Simulation summary

Cu5Pd4Ti (space group P-1, triclinic) by r²SCAN → field gradient Vzz (Ti) 2.21 ×10²¹ V/m², field gradient's asymmetry (Ti) 0.23, quadrupole coupling size (Ti) 13.2 MHz, highest NQR line (Ti) 2.82 MHz
Os2NaRb3O8 (space group P-3m1, trigonal) by r²SCAN shifted to the HSE06 gap → theoretical onset above band gap 0.08 eV, onset of direct absorption at 10 per μm 2.70 eV, direct absorption at 589 nm 0.00 per μm, efficiency of an ideal solar cell 0.5 μm thick by direct absorption 10.0 %
PdNi2Rb2S4 (space group Fmmm, orthorhombic) by r²SCAN → formation energy -0.9 eV/atom
In2MoSbO8 (space group Cmmm, orthorhombic) by PBEsol → largest spin moment on one atom 0.729 μB
HgAg2SiTeS3 (space group Cm, monoclinic) by r²SCAN → electronic permittivity by r2SCAN 7.83
CuAs (space group P-3m1, trigonal) by r²SCAN → volume 18 Å³/atom
Zr6VRh5 (space group Immm) by r²SCAN → states at the Fermi level 0.80 per eV per atom
EuCaPBr (space group P2/m, monoclinic) by PBEsol → density 4.747 g/cm³, mean distance to the nearest neighbour 2.902 Å, lattice constant a 7.264 Å, lattice constant b 4.187 Å, lattice constant c 7.387 Å, β of the conventional cell 109.4 °
NiGe (space group P63/mmc), (10-10) surface, ending in Ge over 2 Ni by r²SCAN → work function 4.6 eV
La4As3 (space group R-3m, rhombohedral) by r²SCAN+rVV10 → exfoliation energy 74.4 meV/Å², exfoliation energy 173 meV/atom, exfoliation energy from a better stacking 76.7 meV/Å², layer states at Fermi level 1.10 per eV per atom, layer work function 3.52 eV
SrZn15SeS15 (space group Pmn21) by r²SCANh → theoretical band gap 3.3 eV
AcLaH6 (space group R-3m, rhombohedral) by r²SCAN → formation energy -0.7 eV/atom
Y3Ag4Zn2 (space group C2/m) by r²SCAN → states at the Fermi level 0.64 per eV per atom
Nb4CuLi3O12 (space group P1, triclinic) by r²SCAN → bulk modulus 133 GPa
SnCa3Te4 (space group P4/mmm, tetragonal) by r²SCAN+rVV10 → electron density of states mass 0.49 m_e, effective density of conduction states at 300 K 8.6e+18 per cm³, distance to the next conduction band 0.09 eV, hole mass 0.11 m_e, hole density of states mass 0.57 m_e, effective density of valence states at 300 K 1.1e+19 per cm³
keatite SiO2(101) slab, terminated by SiO over O, from the bulk band edges by HSE06 → surface ionization energy 9.6 eV; vs observed: SiO2 (amorphous): surface ionisation energy = 9.4 eV
Hg2CaO3 (space group C2, monoclinic) by r²SCAN → net magnetic moment 0.0 μB/atom
AgRh2Ge (space group P4/mmm, tetragonal), P4/mmm ordering, 67% unlike pairs by PBEsol → theoretical band gap 0.0 eV
In2Pd6B (space group Fm-3m, cubic) by r²SCAN → reflectance (450 nm) 53 %, reflectance (550 nm) 63 %, reflectance (633 nm) 68 %, reflectance (650 nm) 68 %
Pd3Ta on amorphous Al2O3 by r²SCAN (remark: a learned potential made the glass; this method failed a lab check: effective work function on HfO₂) → effective work function 4.529 eV
TiCuIn (space group P63/mmc) by PBEsol → lowest optical phonon at the zone centre (negative if imaginary) 77.52 cm⁻¹, resistivity from phonons at 300 K (in the basal plane) 82.08 μΩ cm, resistivity from phonons at 300 K (along c) 15.26 μΩ cm, electron-phonon coupling constant λ 0.454, electrons' mean free path at 300 K 3.201 nm
Au2Nb(001) slab (space group Cmcm, orthorhombic), film thickness 7.2 Å by PBEsol → surface energy 1.3 J/m2
AlGdO3 perovskite by derived from displacements and Berry phases for the dielectric response (r²SCAN) → mean frequency of the polar vibrations 230 cm⁻¹
Sc2MgO4 (space group Fd-3m, cubic), temperature: 300 by HSE06 → lattice thermal conductivity along c at 300 K by the Boltzmann equation in HSE06 23.13 W/(m K)
In2Sc (space group Pnma, orthorhombic) by r²SCAN → states at the Fermi level per eV per atom of its element (Sc 3d) 1.24, states at the Fermi level per eV per atom of its element (In 5s) 0.043, states at the Fermi level per eV per atom of its element (In 5p) 0.34
PaNaBr6 (space group C2/m, monoclinic) by r²SCAN+rVV10 → volume 34 Å³/atom
TiAl(101)/GaN(10−10) by r²SCAN+rVV10 with HSE06 band edges → electron barrier 0.81 eV
InPt2CaGe (space group P4/nmm, tetragonal) by r²SCAN → volume 20 Å³/atom
SbRhF6 (space group R-3, rhombohedral) by MS-PBEl → hole mass (harmonic mean over directions) 4.841 m_e
ZrY2Cs3Te6 (space group C2/m, monoclinic) by r²SCAN+rVV10 → nearest neighbours (Zr–Te) 2.99 Å, nearest neighbours (Y–Te) 3.08 Å, nearest neighbours (Cs–Te) 3.74 Å
ZrNi2Sr2S5 (space group C2/m, monoclinic) by r²SCAN → log moment slope with log volume 1.59, hydrostatic bulk modulus 63.0 GPa
GaP3O9 (space group P21/c, monoclinic) by r²SCAN → mean electron effective mass 0.56 m_e